Computed values

Compound	Space group	Case	Functional	Remark	Result	experimental value
MnTeI	Pmmn	-	r2SCAN+rVV10	-	heat of formation -0.5 eV per atom	-
BaMn2PAs	I4mm	-	DFT-LDA	-	net spin moment 0.5 μB/atom	-
Mo2Rh9Zn	P4/mmm	-	DFT (r2SCAN)	metallic, and in good metals electrons carry most of the heat	K/G 1.90; speed of longitudinal sound waves 6.18 km/s; transverse wave speed cT 3.44 km/s; Debye velocity 3.83 km/s; Debye temperature θD 474 K; glass limit of κ_lat 1.3 W m⁻¹ K⁻¹	-
delta-Y2Si2O7	Pnma	n-type carriers	r2SCAN+SOC	-	thermoelectric power (TEP) at 600 K with doping of 1e+18 per cubic centimetre -490 μV K⁻¹; thermoelectric power (TEP) at 600 K with doping of 1e+19 per cubic centimetre -295 μV K⁻¹; thermoelectric power (TEP) at 600 K with doping of 1e+20 per cubic centimetre -122 μV K⁻¹	-
X1 phase Y2SiO5	-	-	DFT (r2SCAN)	-	direction-averaged coefficient of linear thermal expansion (CLTE) at 300 K 6.7 ×10⁻⁶ K⁻¹; average linear thermal expansion coefficient between 300 and 1000 K 7.9 ×10⁻⁶ K⁻¹; direction-averaged linear thermal expansivity at 300 K from a full quasi-harmonic calculation 6.9 ×10⁻⁶ K⁻¹; thermodynamic Gruneisen parameter (300 K) 1.23; thermal pressure coefficient at 300 K 2.9 MPa/K; ΔVZP/V_static 0.66 % of volume	Y2SiO5 (phase not stated): linear thermal expansion coefficient = 6.67 10⁻⁶/K (ceramic, 298 to 1723 K)
CaSb2F8	C2/m	-	r2SCAN+rVV10 shifted to the HSE06 gap	-	static refractive index n(0) 1.63; optical dielectric constant 2.65; n(589 nm) 1.65; Δn (long-wavelength limit) 0.070; birefringence (λ = 589 nm) 0.077; Abbe number 40	-
CsErS2	R-3m	-	r2SCAN+rVV10	-	K/G 1.63; speed of longitudinal sound waves 4.08 km/s; transverse wave speed cT 2.37 km/s; Debye velocity 2.63 km/s; Debye temperature θD 258 K; glass limit of κ_lat 0.53 W m⁻¹ K⁻¹	-
Mn2Fe3Pt3	R3m	at 3 GPa	DFT (PBEsol)	doubtful: the run may have ended in a false, metastable or unconverged electronic or spin state	average volume per atom 13 Å³ per atom	-